DFT results

When In4NP2As (space group P-4m2) is calculated with AM05, the volume of the unit cell (8 atoms) is 185.9 Å³.

We ran r²SCAN on FePd4Cu3 (space group P4/mmm, #123) and found that its volume of the unit cell is 106.9 Å³ and its number of atoms in the cell is 8.

When BaSb2 (space group P21/m, #11) is calculated with PBEsol, the volume of the unit cell (Z = 2) is 201.9 Å³.

We ran r²SCAN on BaAuZn2Ga (space group Fmm2, #42) and found that its volume of the unit cell is 444.4 Å³ and its number of atoms in the cell is 20.

We ran r²SCAN+rVV10 on Na3La2PuTe6 (space group C2/m, #12) and found that its volume of the unit cell (Z = 2) is 805.7 Å³.

When LaOS (space group Cmce, #64) is calculated with r²SCAN+rVV10, the volume of the unit cell (24 atoms) is 463.9 Å³.

When Li2HfI6 (space group R-3, #148) is calculated with r²SCAN+rVV10+SOC, the volume of the unit cell (hexagonal axes, Z = 3) is 913.3 Å³ and the volume per atom is 33.83 Å³.

When SnMoSe4 (space group P2/m, #10) is calculated with rev-vdW-DF2, the volume of the unit cell (6 atoms) is 140.9 Å³.

When Th2S3 (space group Pnma, #62) is calculated with rev-vdW-DF2, the volume of the unit cell is 460.6 Å³ and the number of formula units Z is 4.

When CsCaGeSe3 (space group Cm, #8) is calculated with PBE, the volume of the unit cell (Z = 4) is 815.8 Å³.

When NbVMoO8 (space group Cm, #8) is calculated with PBEsol, the volume of the unit cell is 292.5 Å³ and the number of atoms in the cell is 22.

When Ba2Mg2Zn2B3As4N3 (space group P-1, #2) is calculated with r²SCAN, the volume of the unit cell (32 atoms) is 627.8 Å³.

When Ti3MoCo4 (space group R-3m) is calculated with PET-OMat-S (machine-learned potential), the volume of the unit cell (hexagonal axes, Z = 3) is 320.7 Å³.

We ran r²SCAN on Fe9Al2Ge (space group P-3m1, #164) and found that its volume of the unit cell (Z = 1) is 145.3 Å³ and its volume per atom is 12.11 Å³.

We ran AM05 on ZrRu6P4 (space group P-6m2, #187) and found that its volume of the unit cell is 147.0 Å³ and its number of atoms in the cell is 11.

When Hf2ZrTiGe4O16 (space group Pmm2, #25) is calculated with SevenNet-0 (machine-learned potential), the volume of the unit cell is 266.2 Å³ and the number of atoms in the cell is 24.

We ran r²SCAN on La2In3Sn (space group Cm, #8) and found that its volume of the unit cell is 342.6 Å³, its number of atoms in the cell is 12 and its volume per atom is 28.55 Å³.

When Li (space group Im-3m) is calculated with PBE, the volume of the unit cell (2 atoms) is 40.64 Å³ and the volume per atom is 20.32 Å³.

We ran r²SCAN on Ag13Au3 (space group Amm2) and found that its volume of the unit cell is 554.2 Å³, its number of formula units Z is 2 and its volume per atom is 17.32 Å³.

When ZnCu2Al2Te6 (space group P1, #1) is calculated with PBEsol, the volume of the unit cell is 304.7 Å³ and the number of atoms in the cell is 11.

We ran r²SCAN on Ta2GaGe (space group P63/mmc, #194) and found that its volume of the unit cell (8 atoms) is 143.9 Å³.

We ran r²SCAN on B2 CoFe and found that its volume of the unit cell (Z = 1) is 22.89 Å³.

When HgHfN2 (space group P3m1, #156) is calculated with vdW-DF-C09, the volume of the unit cell (Z = 1) is 55.50 Å³.

We ran r²SCAN on K2TlGaO4 (space group I-4) and found that its volume of the unit cell (Z = 2) is 269.8 Å³ and its volume per atom is 16.86 Å³.